Task: estimate the LDA result for CaCdZn6S8 [P-42m].
Answer: unit cell volume 328.9 Å³, number of formula units Z 1 and volume per atom 20.55 Å³

Task: estimate the HSE06 result for Cu2B2SSe3 [P1].
Answer: volume of the unit cell 259.3 Å³ and number of formula units Z 2

Q: What does r²SCAN give for SrPb4(PO4)3(OH) [P63]?
A: The unit cell volume is 629.2 Å³ and the number of formula units Z is 2.

Task: estimate the r2SCAN+rVV10 result for CsGa3I8 [C2/m].
Answer: unit-cell volume (24 atoms) 1085 Å³

Q: What does PBEsol give for VNi2Ir [P4/mmm]?
A: The unit cell volume (4 atoms) is 47.24 Å³.

Q: What does r²SCAN give for NbSn4 [I-42m]?
A: The unit cell volume is 252.5 Å³ and the number of atoms in the cell is 10.

Q: What does LDA give for HgPbS [P3m1]?
A: The volume of the conventional unit cell (3 atoms) is 72.37 Å³ and the volume per atom is 24.12 Å³.

Q: What does PBEsol give for V3CrB8 [P6/mmm]?
A: The conventional cell volume (Z = 1) is 91.32 Å³.

Task: estimate the PBE result for Pb4SnSe5 [I4/mmm].
Answer: volume of the unit cell (Z = 2) 591.1 Å³

Q: What does r2SCAN+U give for Sr2YMnO5 [P-421m]?
A: The conventional cell volume (Z = 4) is 503.6 Å³.

Task: estimate the r2SCAN+rVV10 result for KTl2Br4 [P2/m].
Answer: unit cell volume 274.8 Å³ and number of formula units Z 1

Q: What does r²SCAN give for Sr3In2Ga9 [Immm]?
A: The conventional cell volume (28 atoms) is 631.1 Å³.